With r2SCAN+rVV10, we obtain for Au(100) [Fm-3m] deposited on Hf2N2S(01-11) [P-3m1] a shortest distance across the interface of 2.15 Å and an interface dipole potential of 0.557 eV.
With r2SCAN0, we obtain for tetragonal ordered Si0.1Ge0.9 (I-4m2, no. 119) ([110] axis strained uniaxially by -1.6%) a calculated lowest direct band-gap energy E_dir of 1.675 eV, a strain energy of 2.058 meV per atom and a uniaxial stress (tension positive) of -1.859 GPa.